DFT results

compound & space group & system & method & result \\
\hline
trigonal Pt$_2$Ga$_3$ & No. 164 & +0.75% biaxial strain in the (0001) plane & GGA-PBEsol & density of states within about 0.2 eV of the Fermi level 0.227 states/eV per atom; Drude plasma energy (mean over directions) 5.178 eV; Drude plasma energy (in the basal plane) 5.597 eV; Drude plasma energy (along c) 4.217 eV; resistivity times mean free path, ρλ (mean over directions) 16.82 10⁻¹⁶ Ω m²; resistivity times mean free path, ρλ (in the basal plane) 14.85 10⁻¹⁶ Ω m² \\
cubic LiIrAl$_2$ & No. 225 & - & BLYP & density of states within about 0.2 eV of the Fermi level 0.399 states/eV per atom; mean Fermi velocity 7.740 10⁵ m/s \\
HfTaCN & P3m1 & - & WC & density of states within about 0.2 eV of the Fermi level 0.194 states/eV per atom; mean Fermi velocity 5.077 10⁵ m/s \\
HfTiSi4 & Amm2 & +1.2% shear strain between [010] and [100] & GGA-PBE & density of states within about 0.2 eV of the Fermi level 0.239 states/eV per atom; energy relative to the unstrained cell 0.896 meV/atom; shear stress 1.550 GPa \\
FePd2Pt & Pmmm & - & GGA-PBE & density of states within about 0.2 eV of the Fermi level 0.925 states/eV per atom; mean Fermi velocity 3.301 10⁵ m/s; spin polarisation near the Fermi level -31.44 %; largest spin moment on one atom 3.145 μB \\
orthorhombic WTiCSi & No. 25 & - & GGA-PBEsol & density of states within about 0.2 eV of the Fermi level 0.797 states/eV per atom; mean Fermi velocity 2.418 10⁵ m/s; shear modulus (Hill average) 75.79 GPa; Young's modulus (Hill average) 202.9 GPa; Drude plasma energy (mean over directions) 3.632 eV; resistivity times mean free path, ρλ (mean over directions) 10.80 10⁻¹⁶ Ω m² \\
tetragonal lanthanum nickel borocarbide & No. 139 & - & WC & density of states within about 0.2 eV of the Fermi level 0.377 states/eV per atom \\
ε-tantalum(III) nitride & No. 189 & - & GGA-PBEsol & density of states within about 0.2 eV of the Fermi level 0.095 states/eV per atom; Drude plasma energy (mean over directions) 3.273 eV; Drude plasma energy (in the basal plane) 3.271 eV; Drude plasma energy (along c) 3.277 eV; resistivity times mean free path, ρλ (mean over directions) 34.30 10⁻¹⁶ Ω m²; resistivity times mean free path, ρλ (in the basal plane) 33.27 10⁻¹⁶ Ω m² \\